{"compound": "monoclinic K2UO2I4", "space_group": "C2/m", "method": "r2SCAN shifted to the HSE06 gap + spin-orbit coupling", "refractive index n for 589 nm light polarised at 44° to the c axis": 1.85, "real part of the refractive index at 589 nm with the electric field 46° off the a axis": 2.15, "b-axis refractive index at 589 nm": 2.22}
{"compound": "monoclinic Sb3O4F", "space_group": "P2/c", "method": "r2SCAN shifted to the HSE06 gap", "b-axis refractive index at 589 nm": 2.09, "real part of the refractive index at 589 nm with the electric field 28° off the a axis": 2.16, "refractive index n for 589 nm light polarised at 27° to the c axis": 2.26}
{"compound": "C20H28N6O6S2", "space_group": "P-1", "method": "r2SCAN+rVV10 shifted to the HSE06 gap", "principal refractive index at 589 nm (16° from b)": 1.60, "real part of the refractive index at 589 nm with the electric field 41° off the a axis": 1.79, "refractive index n for 589 nm light polarised at 25° to the c axis": 1.93}
{"compound": "rhombohedral BaSbO3", "space_group": "R-3", "method": "r2SCAN shifted to the HSE06 gap", "n⊥c (λ = 589 nm)": 2.64, "RI at 589 nm (along c)": 2.62}
{"compound": "monoclinic La2BiH3", "space_group": "C2/m", "method": "r2SCAN shifted to the HSE06 gap", "b-axis refractive index at 589 nm": 3.24, "index of refraction for a-polarized light (589 nm)": 3.72, "refractive index along c* at a wavelength of 589 nm": 4.81}
{"compound": "trigonal PbRe2O8", "space_group": "P31m", "method": "r2SCAN shifted to the HSE06 gap", "n⊥c (λ = 589 nm)": 2.14, "RI at 589 nm (along c)": 2.09}
{"compound": "monoclinic Ca3Ga2P4", "space_group": "C2/c", "method": "r2SCAN shifted to the HSE06 gap", "refractive index n for 589 nm light polarised at 41° to the c axis": 3.15, "real part of the refractive index at 589 nm with the electric field 40° off the a axis": 3.35, "b-axis refractive index at 589 nm": 3.45}
{"compound": "AgCrSe2", "space_group": "P-3m1", "method": "r2SCAN shifted to the HSE06 gap", "n⊥c (λ = 589 nm)": 3.75, "RI at 589 nm (along c)": 3.81}
{"compound": "monoclinic CsIrO4", "space_group": "C2/c", "method": "r2SCAN shifted to the HSE06 gap", "b-axis refractive index at 589 nm": 2.02, "RI at 589 nm (along c)": 2.27, "refractive index at 589 nm normal to the bc plane": 2.49}
{"compound": "NaSrP", "space_group": "P-62m", "method": "r2SCAN+rVV10 shifted to the HSE06 gap", "n⊥c (λ = 589 nm)": 3.00, "RI at 589 nm (along c)": 3.20}
{"compound": "Cu2Cr2O7", "space_group": "Fdd2", "method": "r2SCAN+U shifted to the HSE06 gap", "index of refraction for a-polarized light (589 nm)": 3.51, "b-axis refractive index at 589 nm": 3.51, "RI at 589 nm (along c)": 3.66}
{"compound": "monoclinic Rb2Bi2S3F2", "space_group": "C2/m", "method": "r2SCAN shifted to the HSE06 gap + spin-orbit coupling", "refractive index n for 589 nm light polarised at 13° to the c axis": 2.39, "real part of the refractive index at 589 nm with the electric field 21° off the a axis": 3.69, "b-axis refractive index at 589 nm": 4.28}
{"compound": "rhombohedral Mg2FeAsO6", "space_group": "R3", "method": "r2SCAN+U shifted to the HSE06 gap", "n⊥c (λ = 589 nm)": 2.04, "RI at 589 nm (along c)": 2.02}
{"compound": "orthorhombic LaTiTaO6", "space_group": "Pna21", "method": "r2SCAN shifted to the HSE06 gap", "index of refraction for a-polarized light (589 nm)": 2.21, "b-axis refractive index at 589 nm": 2.21, "RI at 589 nm (along c)": 2.31}
{"compound": "K2ThSnS4", "space_group": "P2/m", "method": "r2SCAN+rVV10 shifted to the HSE06 gap", "refractive index along c* at a wavelength of 589 nm": 2.39, "b-axis refractive index at 589 nm": 2.68, "index of refraction for a-polarized light (589 nm)": 2.81}
{"compound": "Rb2Li3AlO4", "space_group": "Ibam", "method": "r2SCAN shifted to the HSE06 gap", "index of refraction for a-polarized light (589 nm)": 1.65, "b-axis refractive index at 589 nm": 1.65, "RI at 589 nm (along c)": 1.67}
{"compound": "monoclinic Tl2Dy2ZrSe6", "space_group": "C2/m", "method": "r2SCAN+rVV10 shifted to the HSE06 gap", "refractive index at 589 nm nearly normal to the bc plane": 3.06, "b-axis refractive index at 589 nm": 3.20, "refractive index n for 589 nm light polarised at 7° to the c axis": 3.32}
{"compound": "monoclinic Cu2MnGeTe2S2", "space_group": "C2", "method": "r2SCAN shifted to the HSE06 gap", "principal refractive index at 589 nm (40° from b)": 3.31, "refractive index n for 589 nm light polarised at 38° to the c axis": 3.35, "real part of the refractive index at 589 nm with the electric field 37° off the a axis": 3.72}
{"compound": "triclinic Hg2CdF8", "space_group": "P-1", "method": "r2SCAN+rVV10 shifted to the HSE06 gap", "refractive index at 589 nm normal to the bc plane": 2.04, "principal refractive index at 589 nm (16° from b)": 3.37, "refractive index n for 589 nm light polarised at 34° to the c axis": 5.59}
{"compound": "Zn2TeSe", "space_group": "P-4m2", "method": "r2SCAN+rVV10 shifted to the HSE06 gap", "n⊥c (λ = 589 nm)": 2.88, "RI at 589 nm (along c)": 2.94}
{"compound": "2H-BaMnO3", "space_group": "P63/mmc", "method": "r2SCAN+U shifted to the HSE06 gap", "n⊥c (λ = 589 nm)": 2.15, "RI at 589 nm (along c)": 2.42}
{"compound": "orthorhombic Tb2GeB2O8", "space_group": "Pbcn", "method": "r2SCAN shifted to the HSE06 gap", "index of refraction for a-polarized light (589 nm)": 1.87, "b-axis refractive index at 589 nm": 1.83, "RI at 589 nm (along c)": 1.83}
{"compound": "monoclinic HgBrCl", "space_group": "P21/m", "method": "r2SCAN+rVV10 shifted to the HSE06 gap", "real part of the refractive index at 589 nm with the electric field 31° off the a axis": 1.93, "b-axis refractive index at 589 nm": 1.94, "refractive index n for 589 nm light polarised at 40° to the c axis": 2.30}
{"compound": "tetragonal LaAuTe2", "space_group": "P-421m", "method": "r2SCAN+rVV10 shifted to the HSE06 gap", "n⊥c (λ = 589 nm)": 4.17, "RI at 589 nm (along c)": 3.81}
{"compound": "rhombohedral K4CdAs2", "space_group": "R-3m", "method": "r2SCAN+rVV10 shifted to the HSE06 gap", "n⊥c (λ = 589 nm)": 2.48, "RI at 589 nm (along c)": 3.64}
{"compound": "RbBiPo2", "space_group": "R-3m", "method": "r2SCAN+rVV10 shifted to the HSE06 gap", "n⊥c (λ = 589 nm)": 4.73, "RI at 589 nm (along c)": 4.39}
{"compound": "trigonal Ac2H2TeS", "space_group": "P-3m1", "method": "r2SCAN shifted to the HSE06 gap", "n⊥c (λ = 589 nm)": 2.72, "RI at 589 nm (along c)": 2.74}
{"compound": "orthorhombic K3NaS2", "space_group": "Ibam", "method": "r2SCAN+rVV10 shifted to the HSE06 gap", "index of refraction for a-polarized light (589 nm)": 1.89, "b-axis refractive index at 589 nm": 1.89, "RI at 589 nm (along c)": 1.87}
{"compound": "Tutton salt K2Mg(SeO4)2·6H2O", "method": "r2SCAN shifted to the HSE06 gap", "refractive index at 589 nm normal to the bc plane": 1.54, "b-axis refractive index at 589 nm": 1.54, "RI at 589 nm (along c)": 1.55}
{"compound": "triclinic C16H12BrNO3", "space_group": "P-1", "method": "r2SCAN+rVV10 shifted to the HSE06 gap", "refractive index n for 589 nm light polarised at 46° to the c axis": 1.77, "principal refractive index at 589 nm (39° from b)": 1.80, "real part of the refractive index at 589 nm with the electric field 29° off the a axis": 2.04}
{"compound": "monoclinic Fe2ScCl8", "space_group": "Cm", "method": "r2SCAN+U+rVV10 shifted to the HSE06 gap", "refractive index n for 589 nm light polarised at 30° to the c axis": 1.84, "b-axis refractive index at 589 nm": 1.85, "real part of the refractive index at 589 nm with the electric field 32° off the a axis": 1.97}
{"compound": "orthorhombic Na4Ag2AsP", "space_group": "Amm2", "method": "r2SCAN shifted to the HSE06 gap", "index of refraction for a-polarized light (589 nm)": 3.19, "b-axis refractive index at 589 nm": 3.05, "RI at 589 nm (along c)": 4.15}